Calculated properties

When an oxygen monovacancy adjacent to hafnium-site titanium in hafnon (hafnium(IV) silicate) is calculated with HSE06, the binding energy (Fermi level at the valence band maximum, positive means attraction) is 0.35 eV, the binding energy (Fermi level in the middle of the gap, positive means attraction) is 0.56 eV and the binding energy (neutral defects, positive means attraction) is 0.40 eV.
When P on Si's site next to Si on N's site in β-Si3N4 (P63/m) is calculated with r2SCAN (remark: P_Si–Si_N(0) can rearrange into a lower defect; P_Si–Si_N can rearrange into a lower defect), the binding energy (P(Si)^{+} + Si(N)^{-} -> (P(Si)-Si(N))^{0}, positive means attraction) is 2.89 eV.
We ran r2SCAN on interstitial fluorine adjacent to gallium-site calcium in gallium mononitride (remark: Ca_Ga–F_i(0) can rearrange into a lower defect; Ca_Ga–F_i can rearrange into a lower defect; F_i can rearrange into a lower defect) and found that its binding energy (Ca(Ga)^{-} + F(i)^{+} -> (Ca(Ga)-F(i))^{0}, positive means attraction) is 1.31 eV.
When hafnium-site strontium adjacent to hafnium-site magnesium in monoclinic hafnium dioxide is calculated with r2SCAN (remark: the host may rearrange around Mg_Hf–Sr_Hf(-2)), the binding energy (Mg(Hf)^{0} + Sr(Hf)^{2-} -> (Mg(Hf)-Sr(Hf))^{2-}, positive means attraction) is 1.38 eV.
When N on O's site next to Ti on Zr's site in monoclinic ZrO2 (P21/c) is calculated with PBE0 (remark: N_O–Ti_Zr(+7) may not be converged; the host may rearrange around Ti_Zr(+2)), the binding energy (N(O)^{5+} + Ti(Zr)^{2+} -> (N(O)-Ti(Zr))^{7+}, positive means attraction) is 0.96 eV.
When a germanium monovacancy adjacent to silicon-site antimony in zinc blende Si0.5Ge0.5 (F-43m) (alloy in an ordered configuration) is calculated with r2SCAN (remark: Sb_Si–v_Ge(-1) can rearrange into a lower defect; Sb_Si–v_Ge can rearrange into a lower defect; v_Ge(-2) can rearrange into a lower defect), the binding energy (Sb(Si)^{+} + V(Ge)^{2-} -> (Sb(Si)-V(Ge))^{-}, positive means attraction) is 1.98 eV.
When an aluminum monovacancy adjacent to aluminum-site calcium in aluminium nitride is calculated with HSE06 (remark: Ca_Al–v_Al can rearrange into a lower defect; v_Al can rearrange into a lower defect), the binding energy (Ca(Al)^{-} + V(Al)^{-} -> (Ca(Al)-V(Al))^{2-}, positive means attraction) is -0.07 eV and the binding energy (Ca(Al)^{-} + V(Al)^{2-} -> (Ca(Al)-V(Al))^{3-}, positive means attraction) is -0.34 eV.
When N on Se's site next to N on Se's site in zinc-blende ZnSe (F-43m) is calculated with r2SCAN, the binding energy (N(Se)^{-} + N(Se)^{-} -> (N(Se)-N(Se))^{2-}, positive means attraction) is -0.55 eV.
We ran r2SCAN on a carbon monovacancy adjacent to carbon-site chlorine in 4H-carborundum (P6_3mc) (remark: Cl_C–v_C(+5) may not be converged) and found that its binding energy (Cl(C)^{3+} + V(C)^{2+} -> (Cl(C)-V(C))^{5+}, positive means attraction) is -1.88 eV.
When C on B's site next to Mg on B's site in h-BN (P63/mmc) is calculated with HSE06 (remark: C_B–Mg_B(-2) has rearranged away from the named sites), the binding energy (Fermi level at the conduction band minimum, positive means attraction) is 0.98 eV.
When oxygen-site nitrogen adjacent to aluminum-site magnesium in theta-aluminium oxide (C2/m) is calculated with HSE06 (remark: Mg_Al–N_O(+3) has rearranged away from the named sites; the host may rearrange around Mg_Al–N_O(+3)), the binding energy (Mg(Al)^{0} + N(O)^{3+} -> (Mg(Al)-N(O))^{3+}, positive means attraction) is 1.40 eV.